DFT results

Compound & Symmetry & Method & Result \\
\hline
Sc$_{3}$Ni$_{2}$Cu intermetallic & P$\bar{3}$m1 & HISS & unit cell volume (12 atoms) 194.2 Å³; volume per atom 16.19 Å³ \\
InGa$_{3}$N$_{3}$Sb & P3m1 & DFT (PBEsol) & unit cell volume (Z = 1) 130.3 Å³ \\